DFT results

intermetallic CaNi₂Zn₂ (I4/mmm)
functional: PET-OMat-S (machine-learned potential)
lowest zone-center optical phonon frequency (negative if imaginary): 98.05 cm-1

copper chromium hafnium sulfide (CuCrHfS₄) (P2)
functional: r²SCAN
n(Cu 3d) per atom summed over filled states: 9.7
occupied Cu 3d band centre relative to the VBM: -1.84 eV
n(Cr 3d) per atom summed over filled states: 4.7
occupied Cr 3d band centre relative to the VBM: -2.55 eV
n(Hf 5d) per atom summed over filled states: 2.7
n(S 3p) per atom summed over filled states: 4.7

SrSn2Cl6·5H2O (C2/c), Sb on Sn's site
functional: HSE06
(1+/1−) defect level above the top of the valence band: 2.66 eV
(1+/1−) defect level below the bottom of the conduction band: 2.16 eV
(1−/2−) defect level above the top of the valence band: 3.37 eV
(1−/2−) defect level below the bottom of the conduction band: 1.45 eV
(2−/3−) defect level above the top of the valence band: 3.48 eV
(2−/3−) defect level below the bottom of the conduction band: 1.34 eV

thallium copper mercury chloride (Tl₂CuHgCl₆) (C2/m)
functional: r2SCAN+rVV10
energy above the ground-state hull: 14 meV per atom
cohesive energy: 2.73 eV/atom
mass density: 5.60 g/cm³
E_form (SOC): -0.950 eV/atom

Li2In2GeS6 (Cc)
functional: HSE06
calculated direct gap E_g^dir: 3.13 eV
bandgap calculated with spin–orbit coupling (SOC): 3.13 eV
measured: band gap = 3.45 eV

Cd₄TeSeS₂ (I-42m)
functional: r2SCAN+rVV10
a-axis lattice thermal conductivity at 300 K (r2SCAN, phonon BTE): 4.36 W/m-K
b-axis lattice thermal conductivity at 300 K from the Boltzmann transport equation with r2SCAN: 4.36 W/m-K
κ_L along c at 300 K (r2SCAN-BTE): 3.90 W/m-K
Λ_50 at 300 K (phonon BTE, r2SCAN): 118.5 nm
Tr(κ_L)/3 of the isotopically pure material at 300 K (BTE, r2SCAN functional): 4.25 W/m-K
relative weight of four-phonon processes in the scattering of heat-conducting phonons at 300 K (r2SCAN Boltzmann transport): 28.7 %

Sr₂Ge₂Se₅ (P2₁/c), As on the Se site, 4e (0.1, 0.09, 0.94)
functional: HSE06
(1+/1−) defect level above the top of the valence band: 1.09 eV
(1+/1−) defect level below the bottom of the conduction band: 1.05 eV

Co2Sn3 (R-3c)
functional: r²SCAN
g(E_F): 0.40 per eV per atom